Calculations on AsGaGeTe (P3m1) with rev-vdW-DF2 yield a volume of the unit cell of 106.3 Å³, a number of formula units Z of 1 and a volume per atom of 26.59 Å³. With DFT (PBEsol), we obtain for Mn4TiV (P-3m1) a volume of the unit cell (Z = 2) of 141.4 Å³.